compound  symmetry  method  remark  result
CoNi₃Sn₂V₂  Pn-3m, cubic  MACE-MPA-0 (machine-learned potential)  -  unit cell volume (Z = 2) 220.3 Å³
Sb₅Sn₄Th  R-3m, rhombohedral  r2SCAN  -  unit cell volume (hexagonal axes, 30 atoms) 912.6 Å³
Ca₂GeS₄  Fddd, orthorhombic  r2SCAN  -  unit cell volume (56 atoms) 1404 Å³
L21 Fe₂GaMn  Fm-3m, cubic  PET-OMat-S (machine-learned potential)  not the ground state  unit cell volume (Z = 4) 184.7 Å³
Cs₂Hg₆S₇  P4₂nm, tetragonal  HSE06  -  unit cell volume (30 atoms) 849.9 Å³
GeInO₃  P-31m, trigonal  r2SCAN  -  unit cell volume (10 atoms) 146.5 Å³
LiSr2AgP2  P-6m2  r2SCAN+D4  -  unit cell volume 135.6 Å³; number of atoms in the cell 6
Sc2TiTe4  Cmmm  HSE12  -  unit cell volume (14 atoms) 390.2 Å³
AlGeW  P3₂12, trigonal  r2SCAN  -  unit cell volume (Z = 3) 134.1 Å³; volume per atom 14.90 Å³
InGaAl2Sb4  Amm2  LDA  -  unit cell volume 470.6 Å³; number of atoms in the cell 16
titanite-type CaGe₂O₅  C2/c, monoclinic  PBEsol  -  unit cell volume 365.6 Å³; number of atoms in the cell 32
AgAlLaY  F-43m, cubic  LAK  -  unit cell volume 440.9 Å³; number of atoms in the cell 16